First-principles data

r²SCAN+U shifted to the HSE06 gap predicts that triclinic CrCaP2O7 in P-1 has a n∞ of 1.65, an electronic part of the relative permittivity (εel) of 2.73, a refractive index at 589 nm of 1.66, a Δn(λ → ∞) of 0.029, a 589 nm birefringence of 0.030 and a constringence of 69.
r²SCAN+rVV10 predicts that monoclinic In3SbSe6 in C2/m has an elastic shear modulus of 8 GPa and a modulus of elasticity of 22 GPa.
DFT (r2SCAN) predicts that rhombohedral KCsSe in R-3m has a lowest ω_opt(Γ) (< 0 if imaginary) of 38.71 cm-1, a relative permittivity εr (electronic contribution, averaged over directions) of 3.227, a polarization-averaged long-wavelength refractive index of 1.796 and a ne − no of -0.018.
r²SCAN+SOC predicts that electron transport in orthorhombic Ge4Se3S in Pmn2_1 (remark: The undoped crystal's own electrons and holes change the coefficient by 10 μV/K or more up to 10¹⁸ per cm³ at 900 K, and the second set's often at heavier doping and lower temperature too. Those values hang on the gap, and on giving electrons and holes the same relaxation time. r2SCAN usually makes a gap too narrow. HSE06 gives these bands a gap of 1.11 eV) has a peak τ-scaled power factor σS²/τ at room temperature under the constraint abs(S) ≥ 100 μV K⁻¹ of 17 ×10¹⁰ W/(m K² s).
r²SCAN+U gives K2WF6 in P42/mnm a saturation magnetisation μ_0M_s of 0.14 T.
DFT (r2SCAN) predicts that orthorhombic Ga2Sc7Te2 in Imm2 has a Sc 3d partial density of states at the Fermi level per eV per Sc atom of 0.77, a Ga 4s partial density of states at the Fermi level per eV per Ga atom of 0.010, a Ga 4p partial density of states at the Fermi level per eV per Ga atom of 0.15, a Te 5s partial density of states at the Fermi level per eV per Te atom of 0.004 and a Te 5p partial density of states at the Fermi level per eV per Te atom of 0.048.
r²SCAN shifted to the HSE06 gap predicts that monoclinic TlRb3O3 in P2_1/c has a n∞ of 1.83, an electronic part of the relative permittivity (εel) of 3.35, a refractive index at 589 nm of 1.92, a Δn(λ → ∞) of 0.070, a 589 nm birefringence of 0.098 and a constringence of 10.
DFT (r2SCAN) predicts that tetragonal GaNi14Si in P4/mmm has a plasma frequency of 4.24 eV, a root-mean-square Fermi velocity of 2.47 ×10⁵ m/s, a ρ0 × λ of 9.97 ×10⁻¹⁶ Ω m², a minimum plasma frequency of 3.88 eV, a maximum Drude plasma frequency of 4.41 eV and a figure of merit ρλ along the optimal transport axis of 9.34 ×10⁻¹⁶ Ω m².
DFT (r2SCAN) predicts that orthorhombic InAg3Ba3 in Cmcm has a ρλ product along the least favorable axis of 53.1 ×10⁻¹⁶ Ω m².
DFT (r2SCAN) predicts that the neutral Zn vacancy (site 2 of 8) in triclinic Zn8CdMgTe10 in P1 (periodic cell with 40 atoms) (remark: doubtful: the moment doesn't fit the electron count, so bands are partly filled on this k-mesh) has a total spin magnetic moment of the cell of 1.344 μB and a largest local spin magnetic moment μ_spin of 0.159 μB.
DFT (r2SCAN) gives Ga on the In site in L12 InAg3 (on 1 of 8 sublattice sites) a substitution energy E_sub of 0.3 eV.
r²SCAN+SOC gives electron transport in orthorhombic NiScSi3 in Cmmm (remark: The undoped crystal's own electrons and holes change the coefficient by 10 μV/K or more up to 10²¹ per cm³ at 300 K, up to 10²¹ at 600 K and up to 10²¹ at 900 K, and the second set's often at heavier doping and lower temperature too. Those values, of which some even have their sign reversed, hang on the overlap, and on giving electrons and holes the same relaxation time) a thermopower at 900 K for a doping level of 1e+21 cm⁻³ of 11 uV/K.